First-principles data

- CoFe3Pt4 (space group I4/mmm): DFT-HSE06 (remark: not the ground state; doubtful: the cells may be in different spin or electronic states, so their differences needn't come from the stated change) net spin moment 1.4 Bohr magnetons per atom
- Ti4Fe7Ge6 (space group Im-3m): DFT-r2SCAN calculated electronic band gap 0.0 eV
- Al3Ta–HfO2 interface: DFT-r2SCAN (remark: a learned potential made the glass; this method failed a lab check: effective work function on HfO₂) effective work function 3.57 eV
- F7SmZr (space group P21): DFT-r2SCAN stiffness coefficient c46 2.8 GPa
- AlAu4Zn5 (space group C2/m): DFT-r2SCAN stiffness coefficient c44 6.3 GPa, stiffness coefficient c55 30.2 GPa, stiffness coefficient c66 42.0 GPa, stiffness coefficient c15 21.2 GPa, stiffness coefficient c25 -16.0 GPa, stiffness coefficient c35 1.9 GPa
- BaIn2Ge2 (space group P-3m1), wavelength: 555, thickness: 200: DFT-PBEsol b* -1, chroma √(a*² + b*²) 4, solar absorptance of a flat surface 47 %, daylight transmittance at a film thickness of 200 nm 0.00 %, energy width of the hyperbolic regime 0.00 eV, 555 nm reflectivity contrast between light polarizations 10 points
- Sb2Sn3Te6 (space group Cmcm): r²SCAN+rVV10 net spin moment 0.0 Bohr magnetons per atom
- CrGa6La2 (space group Fm-3m): DFT-r2SCAN density of states at the Fermi level 0.38 per eV per atom